## orthorhombic LaSiZn (#47)
r²SCAN results
colour CIELAB (L*): 73
colour CIELAB (a*): 0.00
colour CIELAB (b*): 0.00
colour CIELAB (C*): 0.00

## rhombohedral Bi₂O₄Sr₃Te₂ (#166)
rVV10 results
elastic Debye temperature: 209.3 K

## BaEu2Cu6Al3 (C2/m), +3.6% biaxial strain in the (010) plane
PBEsol+SOC results
net moment: 1.17 μB/atom

## La2Pd2PBiO2 (P4mm), at 10 GPa
r²SCAN results
remark: without LO-TO splitting
top optical phonon: 408 cm-1

## tetragonal CuFe₃Pt₄ (#123)
r2SCAN+DMFT at 600 K with a fixed double counting, paramagnetic results
paramagnet's gap by DMFT: 0.0 eV
instantaneous local moment by DMFT: 2.793 μB
lasting local moment by DMFT: 2.54 μB

## cubic DyLiRhSb (#216)
r2SCAN shifted to the HSE06 gap results
direct absorption at 589 nm: 33 per μm
efficiency of an ideal solar cell 0.5 μm thick by direct absorption: 23.9 %

## alpha-PbO2-type O₂Sn, O-site F (F_O), under the most favorable growth conditions for the defect
r2SCAN with HSE06 band edges results
formation energy with Fermi level in mid gap: -1.22 eV

## triclinic MoO₁₀Se₂Y₂ (#2)
r²SCAN results
bulk over shear modulus: 1.87
longitudinal sound speed: 5.37 km/s
transverse sound speed: 3.00 km/s
mean sound speed: 3.34 km/s
Debye temperature: 418 K
minimum lattice thermal conductivity: 1.1 W/(m K)

## monoclinic AgBSe₂ (#12)
r2SCAN+rVV10 results
remark: without LO-TO splitting
top optical phonon: 858 cm-1

## hexagonal Mn3Ge (P63/mmc), +1.2% biaxial strain in the (11-20) plane
r²SCAN results
strain normal to the (11-20) plane: -0.336 %

## tetragonal Al₂MgZr₂ (#127)
r²SCAN results
volume: 20.2 Å³/atom

## trigonal K₂MnO₈RaV₂ (#164)
HSE06 results
sizes of the largest moments within atomic spheres (Mn): 4.25 μB

## monoclinic GeLa₂NiO₆ (#12)
r2SCAN+U results
computed least direct gap: 3.86 eV

## tetragonal MgNNi (#123)
r²SCAN results
energy of formation: -0.45 eV/atom

## hexagonal AuBa₂Bi₂Li (#187)
r2SCAN+rVV10 results
nearest neighbours (Au–Bi): 2.85 Å
nearest neighbours (Li–Bi): 2.85 Å
nearest neighbours (Ba–Au): 3.66 Å

## orthorhombic Fe₂O₆W (#60)
r²SCAN results
Curie Weiss temperature: -629 K